formula  symmetry  functional  result
Zr-Ta-Nb compound ZrTaNb4  C2/m  r2SCAN  Zr 4d partial density of states at the Fermi level per eV per Zr atom 1.45; Ta 5d partial density of states at the Fermi level per eV per Ta atom 1.23; Nb 4d partial density of states at the Fermi level per eV per Nb atom 1.33
La-Cu-Ga compound LaCuGa2  Cmcm  r2SCAN  La 5d partial density of states at the Fermi level per eV per La atom 0.51; La 4f partial density of states at the Fermi level per eV per La atom 0.057; Cu 3d partial density of states at the Fermi level per eV per Cu atom 0.10; Ga 4s partial density of states at the Fermi level per eV per Ga atom 0.031; Ga 4p partial density of states at the Fermi level per eV per Ga atom 0.23
yttrium nickel telluride Y2NiTe  R3m  r²SCAN+rVV10  Y 4d partial density of states at the Fermi level per eV per Y atom 0.41; Ni 3d partial density of states at the Fermi level per eV per Ni atom 0.17; Te 5s partial density of states at the Fermi level per eV per Te atom 0.006; Te 5p partial density of states at the Fermi level per eV per Te atom 0.063
gadolinium iron cobalt silicide GdFeCoSi2  I-4m2  r2SCAN  Gd 5d partial density of states at the Fermi level per eV per Gd atom 0.48; Gd 4f partial density of states at the Fermi level per eV per Gd atom 0.031; Fe 3d partial density of states at the Fermi level per eV per Fe atom 0.74; Co 3d partial density of states at the Fermi level per eV per Co atom 0.43; Si 3p partial density of states at the Fermi level per eV per Si atom 0.15